rev-vdW-DF2 predicts that cubic Pt3W in Pm-3m, No. 221 has a unit cell volume (4 atoms) of 61.50 Å³ and a volume per atom of 15.37 Å³.
vdW-DF3-opt2 predicts that monoclinic Cd3PbTe4 in Cm, No. 8 has a unit cell volume (Z = 2) of 564.7 Å³.
r2SCAN gives trigonal Mg2SrRb3F9 in P-3m1, No. 164 a unit cell volume of 231.8 Å³, a number of atoms in the cell of 15 and a volume per atom of 15.45 Å³.
r2SCAN gives orthorhombic SnCa2Se4 in Cmmm, No. 65 a unit cell volume (Z = 2) of 403.3 Å³.
PET-MAD-S 1.6 (machine-learned potential) gives defect pyrochlore W2CsO6 a unit cell volume of 1099 Å³ and a number of formula units Z of 8.
r2SCAN predicts that monoclinic Pd3BaP2 in C2/m, No. 12 has a unit cell volume (Z = 4) of 443.0 Å³.
r2SCAN predicts that tetragonal Al3Co2Mn5 in P4/mmm, No. 123 has a unit cell volume of 128.9 Å³ and a number of atoms in the cell of 10.
PET-MAD-S 1.6 (machine-learned potential) predicts that CaHgAs in P63/mmc has a unit cell volume (Z = 2) of 145.5 Å³.
r²SCAN+U gives CrTi2O5 in P-1 a unit cell volume (Z = 2) of 168.8 Å³ and a volume per atom of 10.55 Å³.
PBEsol gives monoclinic CdCu2GeTe2Se2 in C2, No. 5 a unit cell volume (16 atoms) of 402.7 Å³.
r²SCAN+rVV10 gives tetragonal NiBa2SbN in P4/mmm, No. 123 a unit cell volume of 128.0 Å³, a number of formula units Z of 1 and a volume per atom of 25.59 Å³.
r²SCAN+rVV10 gives tetragonal Al4Ga3LiCa2 in P-4m2, No. 115 a unit cell volume (10 atoms) of 197.4 Å³.
PET-MAD-S 1.6 (machine-learned potential) gives monoclinic Al4SeS3 in Pm, No. 6 a unit cell volume (8 atoms) of 190.8 Å³.
PBE predicts that rhombohedral ZnHgSSe in R3m, No. 160 has a unit cell volume (hexagonal axes) of 302.6 Å³, a number of formula units Z of 3 and a volume per atom of 25.22 Å³.
MACE-MPA-0 (machine-learned potential) gives MnAl3 in P42/mnm a unit cell volume (Z = 4) of 258.2 Å³ and a volume per atom of 16.14 Å³.
HSE06 gives trigonal Nb5Zr4 in P-3m1, No. 164 a unit cell volume of 180.4 Å³ and a number of formula units Z of 1.
r²SCAN+D3(BJ) gives rhombohedral VSe2 (vanadium diselenide) in R3m, No. 160 a unit cell volume (hexagonal axes, Z = 3) of 182.6 Å³.
PBEsol gives MnAuAg in I4mm a unit cell volume (6 atoms) of 95.73 Å³ and a volume per atom of 15.96 Å³.
PBEsol predicts that cubic AlN (aluminum nitride) in Fm-3m, No. 225 has a unit cell volume (Z = 4) of 66.13 Å³ and a volume per atom of 8.267 Å³.
PET-MAD-S 1.6 (machine-learned potential) predicts that tetragonal AlHg2CuS4 in I-4, No. 82 has a unit cell volume (16 atoms) of 349.8 Å³.
r²SCAN+rVV10 predicts that orthorhombic Pd3Li2O4 in Immm, No. 71 has a unit cell volume of 196.0 Å³ and a number of formula units Z of 2.
r²SCAN+rVV10 predicts that trigonal PbSbAsO6 in P312, No. 149 has a unit cell volume of 122.1 Å³, a number of formula units Z of 1 and a volume per atom of 13.56 Å³.
PET-OMat (a learned potential that was trained on PBE), at its own relaxed structure and not DFT's predicts that cubic Pd3Lu in Pm-3m, No. 221 has a unit cell volume of 67.72 Å³ and a number of atoms in the cell of 4.
rev-vdW-DF2 predicts that triclinic C2ClNO in P-1, No. 2 has a unit cell volume (Z = 2) of 171.7 Å³.